Computed values

Compound; Symmetry; Functional; Remark; Mixing enthalpy with respect to Pmm2 V₂Pt₃Pd and Pmm2 V₂Ni₃Pd [meV per atom]
V₂NiPt₂Pd; Pmm2, #25; DFT-LDA; doubtful: it includes the strain energy of another functional's geometry; -12.21